Simulation summary

monoclinic Sn5O2(PO4)2 (C2) | an independent-particle absorption spectrum (r2SCAN, shifted to HSE06's gap) | birefringence Δn at 589 nm: 0.146 | refractive index at a wavelength of 589 nm: 2.17 | calculated blueshift of the optical absorption onset from the electronic band gap: 0.76 eV
trigonal WB2Se3S (P3m1) | rev-vdW-DF2 | cell volume per atom: 17.6 Å3/atom